Simulation summary

[SevenNet-l3i5 (machine-learned potential)] Na3CoO3 (I-43m), -2.25% uniaxial strain along [001], other dimensions held: energy relative to the unstrained cell = 1.834 meV/atom, uniaxial stress, positive in tension = -1.717 GPa